MnGeS4 (C2/m) by r2SCAN+rVV10 -> density of states within about 0.2 eV of the Fermi level 0.117 states/eV per atom, spin polarisation near the Fermi level 11.07 %, shear modulus (Hill average) 26.20 GPa, Young's modulus (Hill average) 64.76 GPa, largest spin moment on one atom 3.062 μB, Poisson's ratio (Hill average) 0.236
Nb7Au (P4/mmm) by PBEsol -> density of states within about 0.2 eV of the Fermi level 0.870 states/eV per atom, shear modulus (Hill average) 46.88 GPa, Young's modulus (Hill average) 129.9 GPa, elastic constant C11 259.3 GPa, elastic constant C12 150.5 GPa, elastic constant C13 151.9 GPa
LaSiAl3 (I4mm, #107) by r2SCAN+SOC -> density of states within about 0.2 eV of the Fermi level 0.387 states/eV per atom
Zn5InGe (P4/mmm), on the lattice of Au5InGe by PBEsol (remark: doubtful) -> density of states within about 0.2 eV of the Fermi level 0.268 states/eV per atom
Sr2Ga2Al (C2/m) by WC -> density of states within about 0.2 eV of the Fermi level 0.541 states/eV per atom
ZrNi4Ga (F-43m) by r²SCAN -> density of states within about 0.2 eV of the Fermi level 0.801 states/eV per atom, Drude plasma energy (mean over directions) 3.254 eV, resistivity times mean free path, ρλ (mean over directions) 12.94 10⁻¹⁶ Ω m²
TaTiC (Pmmn, #59), on the lattice of ZrTiC by HSE06 -> density of states within about 0.2 eV of the Fermi level 0.471 states/eV per atom
barium iron tantalate (P4/mmm, #123), -1.6% biaxial strain in the (001) plane by BLYP (remark: not the ground state) -> density of states within about 0.2 eV of the Fermi level 0.215 states/eV per atom, spin polarisation near the Fermi level -61.55 %, largest spin moment on one atom 3.539 μB, energy relative to the unstrained cell 6.309 meV/atom, mean in-plane stress, positive in tension -4.695 GPa
Co2PdNi (11-20) surface (P-6m2, #187), 5.1 Å film by PBEsol -> density of states within about 0.2 eV of the Fermi level 1.254 states/eV per atom, spin polarisation near the Fermi level -75.15 %, largest spin moment on one atom 1.959 μB
AgAu4PbSn2 (Pmm2, #25) by LDA -> density of states within about 0.2 eV of the Fermi level 0.339 states/eV per atom
IrAl6Si2 (P-62m) by r²SCAN -> density of states within about 0.2 eV of the Fermi level 0.179 states/eV per atom
CaScZnGa, (110)-oriented film, about 7 Å thick by LDA -> density of states within about 0.2 eV of the Fermi level 0.654 states/eV per atom
ordered Ba0.5Sr0.5ZnSn (P-3m1, #164) by vdW-DF3-opt2 -> density of states within about 0.2 eV of the Fermi level 0.258 states/eV per atom
ordered CdS0.5Te0.5 (R-3m, #166), at 2 GPa by LDA (VWN) -> density of states within about 0.2 eV of the Fermi level 0.269 states/eV per atom, mean Fermi velocity 5.221 10⁵ m/s
V6MoW3 (Amm2), on the lattice of Nb6MoW3 by r²SCAN -> density of states within about 0.2 eV of the Fermi level 1.324 states/eV per atom
LaYFe2Ge2Si4 (Amm2, #38) by r²SCAN -> density of states within about 0.2 eV of the Fermi level 0.412 states/eV per atom